Calculated properties

Au(110) on a BaS3(100) substrate, fit 3 was studied in r2SCAN+rVV10 (remark: this method failed a lab check: work of separation), where its work of separation equals 0.952 J/m².

Within r2SCAN+rVV10, melt-quenched amorphous HfO2–TeO2 (17 mol% HfO2, 83 mol% TeO2) (remark: a learned potential made the glass) is found to have a density of 5.989 g/cm³, a Young's modulus of 52.6 GPa, a mean coordination of the cations of 4.40, a mean bond length of 1.997 Å and a formation energy of -1.53 eV/atom.

The (001) surface of V4SbSe8 (space group F-43m) (10.2 Å film) was studied in HSE06 (remark: doubtful: it includes the strain energy of another functional's geometry), where its surface energy equals 0.08 J/m².

Within r2SCAN, tetragonal KAu4Sn2 (space group I-4c2) is found to have a states at the Fermi level of 0.30 per eV per atom.

Hf2ZrCN2 (space group I4/mmm) was studied in PBEsol, where its lowest optical phonon at the zone centre (negative if imaginary) equals 128.3 cm⁻¹, its resistivity from phonons at 300 K (in the basal plane) equals 10.26 μΩ cm, its resistivity from phonons at 300 K (along c) equals 19.23 μΩ cm, its electron-phonon coupling constant λ equals 0.440 and its electrons' mean free path at 300 K equals 9.414 nm.

Within HSE06, tetragonal Ca2CoC (space group I-42d) is found to have a calculated band gap of 0.31 eV.

Within r2SCAN with HSE06 band edges, the Sr_i defect in cubic ordered Ba0.25Sr0.75F2 (space group Pm-3m) is found to have a unpaired electrons (charge +2) of 0.00, a unpaired electrons (charge +1) of 1 and a unpaired electrons (charge 0) of 2.

Pd5Pt6In (space group Immm) was studied in r2SCAN, where its resistivity times mean free path along worst axis equals 9.43 ×10⁻¹⁶ Ω m².

Within r2SCAN, hexagonal LiScTiB6 (space group P6mm) is found to have a bulk modulus of 149 GPa.

P6222 NbGe2(10-10) on Pm-3m CsCl(110) was studied in r2SCAN+rVV10 with HSE06 band edges (remark: this method failed a lab check: a barrier's change between two metals on one substrate), where its electron barrier equals 2.22 eV and its hole barrier equals 4.36 eV.

triclinic C30H32N2O2S2Si2 (space group P-1) was studied in r2SCAN+rVV10 shifted to the HSE06 gap, where its refractive index at long wavelengths equals 1.90, its electronic permittivity equals 3.62, its refractive index at 589 nm equals 2.15, its birefringence at long wavelengths equals 0.610, its birefringence at 589 nm equals 1.085 and its onset of direct absorption at 1 per μm equals 2.44 eV.

KLiFe2Cl8 (space group C2/m) was studied in HSE06, where its calculated least direct gap equals 3.60 eV.